First-principles data

Compound  Space group  System  Functional  Result
B3 C2 Y2  Cmmm, No. 65  C 1s core-level photoemission  HSE06  binding energy relative to the Fermi level 281.79 eV
Bi8Te9  R-3m  Bi 4f core level, reference: bismuth, in space group 166  r2SCAN  binding energy relative to the Fermi level 157.81 eV; shift in binding energy 0.81 eV; initial-state shift 0.76 eV; final-state relaxation component of ΔBE 0.05 eV
Nb3 Te4  P6₃/m, No. 176  Nb 3d core-level photoemission, reference: niobium, in space group 229  r2SCAN  binding energy relative to the Fermi level 203.24 eV; shift in binding energy 0.94 eV; initial-state shift 1.08 eV; final-state relaxation component of ΔBE -0.15 eV
SrRh2P2  I4/mmm  Sr 3d core level, reference: strontium, in space group 225  r2SCAN  binding energy relative to the Fermi level 133.59 eV; shift in binding energy -0.61 eV; initial-state shift -0.82 eV; final-state relaxation component of ΔBE 0.21 eV